First-principles data

formula; space group; functional; result
Lu7Ir5Te8; Amm2; DFT-r2SCAN; total spin moment 0.00 μB per formula unit
Fe3Sb; Pm-3m; DFT-r2SCAN; net magnetic moment 8.05 μB per formula unit
Sr3Pt17Au5; R3m; DFT-r2SCAN; magnetic moment per formula unit 0.00 μB
AlNi₂LiO₄; Cmmm; DFT-r2SCAN; magnetic moment per formula unit 0.00 μB